{"compound": "β-HfMo2O8", "system": "gap: HSE06, wavelength: 589, thickness: 500", "method": "r²SCAN with independent particles and HSE06's gap, at long wavelengths", "zero-frequency IPA refractive index n(0)": 2.164, "long-wavelength birefringence in the independent-particle approximation": 0.154}